{"formula": "Cl4CsTl", "sg": "I4_1/a, #88", "xc": "DFT-r2SCAN", "unit cell volume (24 atoms) [Å³]": 886.3}
{"formula": "Ni4P11", "sg": "Cm", "xc": "DFT-r2SCAN", "unit cell volume (30 atoms) [Å³]": 459.9}